DFT results

SevenNet-l3i5 (machine-learned potential) gives ZnSe in Fm-3m a cell volume of 155.3 Å³, a number of formula units Z of 4 and a volume per atom of 19.41 Å³. CHGNet 0.3.0 (machine-learned potential) predicts that CuAu-type LiBi has a cell volume of 49.45 Å³ and a number of formula units Z of 1. r2SCAN+U predicts that TiV4O12 in P213 has a cell volume of 1078 Å³, a number of atoms in the cell of 68 and a volume per atom of 15.85 Å³. r2SCAN meta-GGA gives Sr3CdZn5O9 in Cc a cell volume (Z = 4) of 1055 Å³ and a volume per atom of 14.65 Å³. PET-MAD-S 1.6+D3(BJ) (machine-learned potential) gives Sb2SeS3 in Cm a cell volume of 306.1 Å³ and a number of formula units Z of 2. r2SCAN+rVV10 predicts that TiTaNiAu in P4mm has a cell volume of 61.06 Å³ and a number of atoms in the cell of 4. PET-OMat (a learned potential that was trained on PBE), at its own relaxed structure and not DFT's gives galena (PbS) in Fm-3m a cell volume (Z = 4) of 216.3 Å³. r2SCAN meta-GGA gives V2Pd8Ge in Immm a cell volume of 332.0 Å³, a number of atoms in the cell of 22 and a volume per atom of 15.09 Å³. r2SCAN meta-GGA predicts that RbNiO2 in Cmce has a cell volume (Z = 8) of 542.7 Å³. GGA-PBEsol predicts that PtCo2Al6 in Immm has a cell volume of 280.4 Å³ and a number of atoms in the cell of 18. MACE-MPA-0 (machine-learned potential) predicts that Hf4CO3 in P4/mmm has a cell volume (8 atoms) of 94.69 Å³. rigid-ion Morse (force field) gives LiAlO2 in R3m a cell volume (hexagonal axes, 12 atoms) of 116.8 Å³. MACE-MPA-0 (machine-learned potential) predicts that L12 Cu3Zn has a cell volume of 49.83 Å³ and a number of formula units Z of 1. PET-OMAD-S (machine-learned potential) predicts that Ag3Sn in P-6m2 has a cell volume (4 atoms) of 75.11 Å³. r2SCAN+D3(BJ) gives beta-acetonitrile (C2H3N) in Cmc21 a cell volume of 228.0 Å³, a number of atoms in the cell of 24 and a volume per atom of 9.500 Å³. DFT-LDA gives orthorhombic HgO (remark: doubtful: it relaxed to a cell whose proportions differ from the given one's by over 8%) a cell volume of 114.1 Å³ and a number of formula units Z of 4. PET-OMAD-S (machine-learned potential) gives In3GaN4 in P-43m a cell volume (8 atoms) of 115.2 Å³. HSE06 hybrid DFT predicts that NaHCl2 in Pnnm has a cell volume of 171.9 Å³ and a number of formula units Z of 2. SevenNet-l3i5 (machine-learned potential) gives Pt2Cu2Al in I4/mmm (remark: doubtful: it relaxed to a cell whose proportions differ from the given one's by over 8%) a cell volume of 137.3 Å³ and a number of formula units Z of 2. r2SCAN+D3(BJ)-ATM+SOC gives MoSTe in P63mc a cell volume (6 atoms) of 128.6 Å³ and a volume per atom of 21.43 Å³. optB88-vdW+U predicts that CaZnO2 in P4/mmm has a cell volume of 48.64 Å³, a number of formula units Z of 1 and a volume per atom of 12.16 Å³. HSE06 hybrid DFT predicts that SrMg2In3Pd2 in Cm has a cell volume (Z = 2) of 369.0 Å³. GGA-PBEsol gives rock-salt TiN in Fm-3m a cell volume (Z = 4) of 74.65 Å³. PET-OMAD-S (machine-learned potential) gives Pt4SiGe3 in Pm a cell volume of 126.6 Å³, a number of atoms in the cell of 8 and a volume per atom of 15.82 Å³.